DFT results

Formula	Space group	Case	Method	Remark	ω_max(Γ) [cm⁻¹]
L12 TiRh₃	-	under uniaxial strain of +3% in the [001] direction, other dimensions fixed	PET-OMAD-S (machine-learned potential)	without LO-TO splitting	207
SmAcBe2O5	P21/c	-	DFT (r2SCAN)	without LO-TO splitting	885
Lu2O2Te	P-3m1	-0.5% biaxial strain in the (10-10) plane	DFT (r2SCAN)	without LO-TO splitting	483
LaCoSi2	Cmcm	-	DFT-PBEsol	without LO-TO splitting	395
Nb4Co2C	Fd-3m	-	DFT (r2SCAN)	without LO-TO splitting	654
ScAgZnAl	F4̄3m	-	DFT-PBEsol	without LO-TO splitting	241
Ag₂GeSiTe₄	Fmm2	-	DFT-PBEsol	without LO-TO splitting	348
CH₂As₄	P1	-	rev-vdW-DF2	without LO-TO splitting	2978